Computed values

Y₄SnTe₃ (Cmmm, no. 65) was studied in r2SCAN+rVV10, where its net magnetic moment per formula unit equals 0.00 μB.